{"formula": "CaO", "sg": "Pm-3m, No. 221", "case": "at p = 6 GPa", "xc": "WC", "remark": "doubtful: the pseudopotential, basis or grid may have caused an error", "electron effective mass [electron masses]": 0.53, "measured": "CaO (phase not stated) at ambient pressure: electron mass = 0.68 m_e (700 to 800 K, polaron, Hall mobility)"}
{"formula": "ordered WSe0.5S1.5", "sg": "Pm, No. 6", "xc": "r2SCAN", "powder d [pm/V]": 15.0, "largest d with pump and harmonic polarised alike [pm/V]": 22.2, "Miller ratio [pm/V]": 0.015}
{"formula": "Sr2NiAuAs2", "sg": "P-6m2, No. 187", "xc": "r2SCAN", "plasma frequency [eV]": 3.32, "rms Fermi velocity [×10⁵ m/s]": 5.10, "resistivity times mean free path [×10⁻¹⁶ Ω m²]": 27.2, "lowest plasma frequency [eV]": 0.44, "highest plasma frequency [eV]": 4.06, "resistivity times mean free path along best axis [×10⁻¹⁶ Ω m²]": 18.8}
{"formula": "TiNi4P2", "sg": "P42/mnm, No. 136", "xc": "r2SCAN", "remark": "metallic, and in good metals electrons carry most of the heat", "bulk over shear modulus": 2.66, "longitudinal sound speed [km/s]": 6.64, "transverse sound speed [km/s]": 3.32, "mean sound speed [km/s]": 3.73, "Debye temperature [K]": 491, "minimum lattice thermal conductivity [W/(m K)]": 1.4}
{"formula": "Ti6Al2P", "sg": "P-62m", "xc": "PBEsol", "lowest optical phonon at the zone centre (negative if imaginary) [cm⁻¹]": 140.4, "resistivity from phonons at 300 K (in the basal plane) [μΩ cm]": 133.6, "resistivity from phonons at 300 K (along c) [μΩ cm]": 18.03, "electron-phonon coupling constant λ": 0.267, "electrons' mean free path at 300 K [nm]": 4.221}
{"formula": "Cs2FeCl4", "sg": "I4/mmm, No. 139", "xc": "r2SCAN+U+rVV10", "formation energy [eV per atom]": -1.9}
{"formula": "orthorhombic ZnGeN2(010)/tetragonal Si3Ge(112) [diamond structure (110)] interface", "xc": "r2SCAN+rVV10 with HSE06 band edges", "valence offset (film less substrate) [eV]": -1.89, "conduction offset (film less substrate) [eV]": 0.55}
{"formula": "CsICl6", "sg": "R-3m", "case": "(11-20) surface, 20.0 Å film", "xc": "PET-OMat-S (machine-learned potential)", "surface energy [J/m²]": 0.0}
{"formula": "BiMgMnO6", "sg": "P-1, No. 2", "xc": "r2SCAN", "shear modulus [GPa]": 65.5, "Young's modulus [GPa]": 168, "Poisson ratio": 0.28, "density [g/cm³]": 6.31, "hydrostatic bulk modulus [GPa]": 119, "universal anisotropy index": 0.69}
{"formula": "Al4SiO8", "sg": "C2/m, No. 12", "case": "holes", "xc": "r2SCAN with spin–orbit coupling", "remark": "The holes are so heavy that they may hop rather than move in bands, which the calculation assumes", "highest power factor over relaxation time (300 K) [×10¹⁰ W/(m K² s)]": 7.7, "highest power factor over relaxation time (600 K) [×10¹⁰ W/(m K² s)]": 13, "highest power factor over relaxation time (900 K) [×10¹⁰ W/(m K² s)]": 16}
{"formula": "Ag3TaS4", "sg": "P-43m, No. 215", "case": "silver vacancy defect, in the growth limit that most favours this defect", "xc": "r2SCAN+rVV10 with HSE06 band edges", "formation energy with Fermi level at valence band top (charge 0) [eV]": 1.24, "formation energy with Fermi level at valence band top (charge -1) [eV]": 1.54}
{"formula": "La3Ga5HfO14", "sg": "P321, No. 150", "xc": "r2SCAN", "energy above hull [meV/atom]": 2, "cohesive energy [eV/atom]": 6.02, "density [g/cm³]": 6.30, "formation energy with spin-orbit coupling [eV/atom]": -2.889}
{"formula": "Na2ZnSnSTe3", "sg": "Cm, No. 8", "xc": "r2SCAN", "lowest optical phonon at the zone centre (negative if imaginary) [cm⁻¹]": 39.49}
{"formula": "V2IrN", "sg": "R-3m, No. 166", "xc": "r2SCAN", "states at the Fermi level per eV per atom of its element (V 3d)": 0.70, "states at the Fermi level per eV per atom of its element (Ir 5d)": 0.52, "states at the Fermi level per eV per atom of its element (N 2p)": 0.043}
{"formula": "AgCuGeSe3", "sg": "Cc, No. 9", "xc": "r2SCAN", "field gradient Vzz (Ag) [×10²¹ V/m²]": -3.02, "field gradient's asymmetry (Ag)": 0.44, "field gradient Vzz (Cu) [×10²¹ V/m²]": 3.42, "field gradient's asymmetry (Cu)": 0.47, "quadrupole coupling size (Cu) [MHz]": 18.2, "highest NQR line (Cu) [MHz]": 9.41}
{"formula": "amorphous silicon boron oxynitride (B/(Si+B) = 0.1, N/(N+O) = 0.9)", "xc": "r2SCAN+rVV10", "remark": "a learned potential made the glass", "electronic dielectric constant": 3.91, "static dielectric constant": 7.75}